DFT results

Sb4Al3PAs6 (#160); rev-vdW-DF2; density of states within about 0.4 eV of the Fermi energy 0.194 states/eV per atom
Ga3Cu4Sr2Ge (#115); r²SCAN; imaginary part of the interband dielectric function at 3 eV 5.3; imaginary part of the interband dielectric function at 5 eV 6.5
V2OH2F2 (#15); GGA-PBEsol; aggregate shear-wave velocity VS 3.246 km s⁻¹; Debye characteristic temperature from elastic data 489.6 K
tin antimonide (#160), cell parameters taken from BiSb; HSE; density of states within about 0.2 eV of the Fermi energy 0.462 states/eV per atom; mean Fermi velocity ⟨vF⟩ 9.992 10⁵ m/s
Sr3Si5 (#189); r²SCAN; σ_abs/V for a small spherical nanoparticle in water at λ = 400–700 nm 10 μm²/μm³; σ_abs/V for a small spherical nanoparticle in water at λ = 700–1350 nm 6.9 μm²/μm³
V4In3 (P6/mmm); r²SCAN (remark: not the ground state; doubtful); elastic stiffness constant C33 244.8 GPa; elastic stiffness constant C44 73.77 GPa; Poisson's ratio (Voigt–Reuss–Hill average) 0.387; polycrystalline P-wave velocity 4.590 km s⁻¹; aggregate shear-wave velocity VS 1.971 km s⁻¹; Debye characteristic temperature from elastic data 256.1 K
Sn3PdCa3 (#12); r²SCAN; elastic constant C46 2.3 GPa
strontium magnesium tungstate (#14); r²SCAN; electron effective mass me* along the b direction 1.2 m₀; electron effective mass along a 1.2 m₀; out-of-plane (⊥ ab) electron effective mass m* 2.0 m₀
FeSi-type chromium monogermanide; HSE (remark: doubtful); lowest zone-center optical phonon frequency (negative if imaginary) -43.79 1/cm
CdCl2 (0001) [R-3m] deposited on ZnO (0001)B [P6_3mc], lattice match 2; r²SCAN+rVV10; W_sep 0.404 J/m²; smallest cross-interface atomic separation 2.36 Å
niobium oxydiiodide (#12); r²SCAN+D3(BJ) (remark: doubtful); hole effective mass (harmonic mean over directions) 1.700 m₀
GaMo2Ti (#40); r²SCAN; (ρλ)_max (worst transport axis) 16.2 ×10⁻¹⁶ Ω m²